Simulation summary

Q: What does DFT (r2SCAN) give for the Sc-Ti-Rh compound ScTiRh6 (#123)?
A: The imaginary part of the dielectric constant due to interband transitions at 0.5 eV is 49, the imaginary part of the dielectric constant due to interband transitions at 0.75 eV is 43, the imaginary part of the dielectric constant due to interband transitions at 1 eV is 69, the imaginary part of the dielectric constant due to interband transitions at 1.25 eV is 65, the imaginary part of the dielectric constant due to interband transitions at 1.5 eV is 45 and the imaginary part of the dielectric constant due to interband transitions at 2 eV is 30.

Task: estimate the DFT-PBEsol result for a neutral Ge monovacancy (V_Ge) in Nb2Ge (niobium germanide) (#140) (24-atom cell, Nb-rich growth conditions).
Answer: E_form 1.60 eV